First-principles data

According to HSEsol, EuGa2Se4 (Fddd, no. 70) has a theoretical band gap of 2.1 eV.